Calculated properties

crystal	space group	system	functional	remark	result
disodium selenite	P21/c	-	r2SCAN meta-GGA	-	electron effective mass m* 1.50 m₀
barium hydride chloride	P4/nmm	-	r2SCAN meta-GGA	without LO-TO splitting	highest Γ-point phonon frequency 895 cm^-1
scandium nickel boride (ScNi12B6)	R-3m	-	r2SCAN meta-GGA	-	density of states at the Fermi energy 0.48 per eV per atom
ordered Hg0.2Zn0.8Te	I-4m2	external pressure of 2 GPa	Stillinger-Weber (force field)	-	frequency of the lowest Γ-point optical mode (negative values denote imaginary frequencies) 36.99 cm^-1
film of P63mc gallium nitride (10-10) on P213 ruthenium monosilicide (100)	-	-	r²SCAN+rVV10	-	work of separation W_sep 2.09 J/m^2; d_min (film–substrate) 1.88 angstrom; dipole potential step across the interface -0.07 eV
niobium germanide (NbGe)	Immm	-1.5% axial strain in the [100] direction	r2SCAN meta-GGA	-	unit-cell edge length a 3.377 angstrom; lattice constant b 5.212 angstrom; c lattice constant 7.948 angstrom; ρ 7.861 g cm⁻³; average nearest-neighbor distance 2.578 angstrom; minimum distance from Ge to its nearest neighbors 2.479 angstrom
film of C2/m Ni3Sn4 (001) on P63/mmc tantalum disulfide (0001)	-	-	r²SCAN+rVV10	-	work of separation W_sep 1.28 J/m^2; d_min (film–substrate) 2.20 angstrom; contact potential -1.70 eV
Ti8Fe6IrRh intermetallic	I4/mmm	-	DFT (PBEsol)	-	magnetic moment 0.1 μ_B/atom
Ga3BN4	Cm	holes	HSE06 + spin-orbit coupling	-	thermoelectric power (TEP) at 900 K with doping of 1e+18 per cubic centimetre 680 μV K⁻¹; thermoelectric power (TEP) at 900 K with doping of 1e+19 per cubic centimetre 482 μV K⁻¹; thermoelectric power (TEP) at 900 K with doping of 1e+20 per cubic centimetre 293 μV K⁻¹; thermoelectric power (TEP) at 900 K with doping of 1e+21 per cubic centimetre 156 μV K⁻¹
FeSr2O3F	I4mm	neutral vacant oxygen site (Va_O) (next to 1 Fe), periodic cell with 28 atoms	HSEsol	-	calculated gap between the highest occupied and lowest unoccupied levels 1.208 eV; M_tot per cell 0.000 μ_B; largest atomic spin magnetic moment 4.037 μ_B
barium gallium aluminum germanide (Ba2Ga4AlGe3)	P-4m2	-	r2SCAN meta-GGA	-	position of the reflectivity dip 630 nm; reflectance R(λ_dip) 56 %
lanthanum gold scandium telluride (La2AuScTe5)	Cmc21	-	r²SCAN+rVV10	-	average Bader volume of La 23.3 Å3; average Bader volume of Au 25.1 Å3; average Bader volume of Sc 11.9 Å3; average Bader volume of Te 36.9 Å3
C18H10Cl2O2Se2	P-1	external pressure of 4 GPa	rVV10	-	electron effective mass m* 3.36 m₀
nickel hexathiohypodiphosphate	R-3	at a temperature of 300 K	r²SCAN+rVV10	-	lattice thermal conductivity 8.8 W/(m K); lattice thermal conductivity κl in the absence of isotopic disorder 8.9 W/(m K); phonon thermal conductivity for a grain size of 100 nm 5.4 W/(m K); phononic thermal diffusivity 4.6 mm²/s; CV 1.90 MJ/(m³ K); Cv-weighted anharmonic phonon linewidth as % of frequency 1.1
potassium thallium cadmium fluoride (KTlCdF4)	I4mm	-	r2SCAN meta-GGA	-	number of electrons in occupied 4d states per Cd atom 9.9; normalized first moment of the occupied Cd 4d projected density of states about the VBM -5.40 eV; number of electrons in occupied 2p states per F atom 5.7; normalized first moment of the occupied F 2p projected density of states about the VBM -2.15 eV
amorphous Sb50Ge20Te30	-	-	r²SCAN with HSE06's shift	a learned potential made the glass	n at 1550 nm 5.578
thallium yttrium scandium telluride (Tl3YSc2Te6)	C2/m	-	r²SCAN+rVV10 shifted to the HSE06 gap	-	zero-frequency electronic refractive index 3.13; high-frequency relative permittivity 9.80; n(589 nm) 3.83; long-wavelength birefringence 0.108; double refraction for 589 nm light 0.037; optical absorption edge at 1 μm⁻¹ (direct transitions only) 1.79 eV
lanthanum magnesium germanide (La3Mg4Ge4)	Immm	-	r2SCAN meta-GGA	-	volume-normalized absorption cross section of a small nanosphere in water (400–700 nm) 10 μm²/μm³; volume-normalized absorption cross section of a small nanosphere in water (700–1350 nm) 5.3 μm²/μm³
AlW3O8	P-1	-	PBEsol+U, on the structure from r²SCAN+U, of the electrons alone, at long wavelengths	-	birefringence Δn 0.139; refractive index n 2.404
Ca2Cu5Zn5	Pmmm	-	r2SCAN meta-GGA	-	absorptive part of the interband relative permittivity at 3 eV 5.1; absorptive part of the interband relative permittivity at 5 eV 4.9
C14H17NO3	Cc	-	r²SCAN+rVV10	-	electron effective mass along [010] 5.9 m₀; electron effective mass along [001] 12 m₀; effective mass of electrons normal to the (100) plane 22 m₀
La6AsP2S3	C2/m	-	r²SCAN+rVV10	-	product of resistivity and electron mean free path along the least favourable axis 22.2 ×10⁻¹⁶ Ω m²
berlinite (AlPO4)	P3121	self-trapped hole	r2SCAN meta-GGA	-	energy gain upon self-trapping 0.79 eV; height of the level above the top of the valence band 2.15 eV; distortion energy E_dist 1.36 eV; barrier height for site-to-site hopping 0.13 eV
amorphous Ge0.38As0.15Te0.23Se0.24	-	-	r²SCAN+rVV10	a learned potential made the glass	mass density 4.941 g cm⁻³; E 25.524 GPa; mean coordination number (MCN) 2.925; average bond distance 2.527 angstrom; formation energy per atom -0.018 eV atom⁻¹
PbAc2NiO6	C2/m	-	r²SCAN+U	-	magnetic moment 0.0 μ_B/atom
film of R-3 magnesium titanate (01-12) on Fm-3m calcium fluoride (110)	-	-	r²SCAN+rVV10	-	work of separation W_sep 1.06 J/m^2; d_min (film–substrate) 1.96 angstrom; dipole potential step across the interface 1.15 eV
LiPaNSe	R-3m	-	r2SCAN meta-GGA	-	magnitude of the N quadrupole coupling constant 0.262 MHz; highest ν_NQR(N) 0.197 MHz; Se-site Vzz 4.38 ×10²¹ V/m²; asymmetry parameter η of the Se EFG tensor 0.00
Mg2PtSi2	C2/m	-	r2SCAN meta-GGA	-	C44 26.0 GPa; C55 74.1 GPa; C66 31.3 GPa; C15 8.1 GPa; C25 13.2 GPa; C35 3.8 GPa
cobalt nickel silicide (Co2NiSi6)	P-3m1	-	r2SCAN meta-GGA	-	atomic volume 13 Å3/atom
film of P6/mmm LaCu2 (0001) on P2/c yttrium tantalate (001)	-	-	r²SCAN+rVV10	this method failed a lab check: work of separation	work of separation W_sep 1.40 J/m^2
indium aluminum nitride (InAl2N3)	Cc	mobile holes (h⁺)	HSE06 + spin-orbit coupling	-	thermoelectric power (TEP) at 900 K with doping of 1e+18 per cubic centimetre 799 μV K⁻¹; thermoelectric power (TEP) at 900 K with doping of 1e+19 per cubic centimetre 601 μV K⁻¹; thermoelectric power (TEP) at 900 K with doping of 1e+20 per cubic centimetre 403 μV K⁻¹; thermoelectric power (TEP) at 900 K with doping of 1e+21 per cubic centimetre 212 μV K⁻¹
NbB5O10	P21/c	-	r2SCAN meta-GGA	-	valence-band separation Ev1 − Ev2 0.00 eV